Calculated properties

## Cl11 Mo3 O3 (space group #1)
r2SCAN+U+rVV10 results
remark: the magnetic order is undecided
net magnetic moment: 1.00 μB per formula unit

## monoclinic wolframite-type CuWO4
r2SCAN+U+rVV10 results
net moment: 0.00 μB/formula unit

## Cu3 O5 W1 (space group #11)
r2SCAN+U results
total magnetic moment per formula unit: 0.00 μB

## Mg9Sc2O9N2 (space group I4/mmm)
DFT (r2SCAN) results
magnetic moment per formula unit: 0.00 μB

## B4 Fe2 Mn1 (space group #71)
DFT (r2SCAN) results
magnetic moment per formula unit: 0.00 μB

## Na3N (space group Pm-3m)
r2SCAN+rVV10 results
magnetic moment: 0.00 μB/formula unit

## B3 Sc1 W1 (space group #63)
DFT (r2SCAN) results
total spin moment: 0.00 μB/formula unit

## Cu1 Rh1 (space group #194)
DFT-PBE results
remark: doubtful
total magnetic moment: 0.27 μB/formula unit